DFT results

Within r2SCAN, half-Heusler ErNiSb [F-43m, no. 216] is found to have a powder SHG coefficient of 171 pm/V, a max. d_SHG (all polarizations parallel) of 234 pm/V, a refractive index n of 4.074 and a Miller's ratio of 0.045 pm/V.
keatite (silicon(IV) oxide) was studied in r2SCAN, where its powder SHG coefficient equals 0.00 pm/V and its max. d_SHG (all polarizations parallel) equals 0.00 pm/V.